Calculated properties

DFT-PBEsol gives BrClLiNa in Pmm2, #25 a volume of the unit cell of 106.9 Å³ and a number of formula units Z of 1.
DFT-r2SCAN gives Al2Ge3La2 in C2/m, #12 a volume of the unit cell of 668.9 Å³, a number of atoms in the cell of 28 and a volume per atom of 23.89 Å³.
r2SCAN+rVV10 gives In3Pt2 in P-3m1, #164 a volume of the unit cell (Z = 1) of 99.25 Å³.
DFT-r2SCAN gives Ge2MgY2 in P4/mbm, #127 a volume of the unit cell (Z = 2) of 223.4 Å³.
r2SCAN-L predicts that B2 InPd has a volume of the unit cell of 35.59 Å³ and a number of atoms in the cell of 2.
DFT-PBE gives AlMo2Re2Zn in Cm, #8 a volume of the unit cell of 180.8 Å³ and a number of formula units Z of 2.
DFT-HSE06 predicts that SeTi2 in P63/mmc, #194 has a volume of the unit cell (6 atoms) of 102.9 Å³.
vdW-DF2 gives BGa3In2P6 in Pmm2, #25 a volume of the unit cell of 267.7 Å³ and a number of formula units Z of 1.
SCAN+rVV10 predicts that anatase-type O2Sn has a volume of the unit cell of 162.5 Å³ and a number of atoms in the cell of 12.
DFT-PBEsol predicts that CuNi2Zn5 in I4/mmm, #139 has a volume of the unit cell (Z = 2) of 194.4 Å³.
MACE-MPA-0 (machine-learned potential) predicts that Ba2O6SbTb in Fm-3m, #225 has a volume of the unit cell (40 atoms) of 622.7 Å³ and a volume per atom of 15.57 Å³.
rVV10 gives Zr2S2SeTe in Pm a volume of the unit cell of 156.3 Å³ and a number of formula units Z of 1.